Calculated properties

According to r2SCAN+rVV10, TmNiSb(100) [F$\bar{4}$3m] on a CuScS$_{2}$(11$\bar{2}$0) [P3m1] substrate has a work of separation of 1.98 J/m², a shortest distance across of 2.25 Å and an interface dipole of -0.458 eV.

According to r2SCAN+rVV10, MoO$_{3}$(100) [Pnma] on a NaInSe$_{2}$(01$\bar{1}$2) [R$\bar{3}$m] substrate has a work of separation of 0.249 J/m², a shortest distance across of 2.49 Å and an interface dipole of -0.0851 eV.

At the r2SCAN+rVV10 level, Al$_{4}$C$_{3}$(0001) [R$\bar{3}$m] on a Bi$_{2}$O$_{3}$(010) [P2$_{1}$/c] substrate shows a work of separation of 0.73 J/m², a shortest distance across of 1.85 Å and an interface dipole of 0.53 eV.

According to r2SCAN+rVV10, ZrS(001) [P4/nmm] on a TiC(100) [Fm$\bar{3}$m] substrate has a work of separation of 0.894 J/m², a shortest distance across of 2.13 Å and a contact potential of -0.987 eV.

According to r2SCAN+rVV10, Si(110) [Fd$\bar{3}$m] on a ZnSe(110) [F$\bar{4}$3m] substrate has a work of separation of 1.82 J/m², a shortest distance across of 2.36 Å and an interface dipole of 0.34 eV.

According to r2SCAN+rVV10, Pnnm NiSb2(101) on F-43m GaSb(110) (remark: this method failed a lab check: work of separation) has a work of separation of 0.952 J/m².

At the r2SCAN+rVV10 level, MgPd(100) [Pm$\bar{3}$m] on a TaN(100) [Fm$\bar{3}$m] substrate, coincidence cell 2 shows a work of separation of 2.27 J/m², a shortest distance across of 2.25 Å and a contact potential of 1.45 eV.

According to r2SCAN+rVV10, P63/mmc NiAs(10-10) on C2/m NbAs2(20-1) has a work of separation of 1.28 J/m², a shortest distance across of 2.43 Å and a contact potential of -0.0635 eV.

At the r2SCAN+rVV10 level, P4/nmm SnO(001) on Pnma CaTiO3(010) shows a work of separation of 0.576 J/m², a shortest distance across of 3.04 Å and an interface dipole of -0.838 eV.

According to r2SCAN+rVV10, the N-terminated Ti$_{3}$AlN(111) (antiperovskite type)/Sr(111) interface has a work of separation of 1.84 J/m², a work of adhesion (at most twice the metal's surface energy) of 0.86 J/m², a contact angle of 0 degrees and a spacing of 1.90 Å.

According to r2SCAN+rVV10, Pbcn Mo2C(010) on Pnnm InS(010) (remark: this method failed a lab check: work of separation) has a work of separation of 2.80 J/m².

At the r2SCAN+rVV10 level, InS(010) [Pnnm] on a CdTe(110) [F$\bar{4}$3m] substrate shows a work of separation of 0.50 J/m², a shortest distance across of 2.54 Å and an interface dipole of 1.10 eV.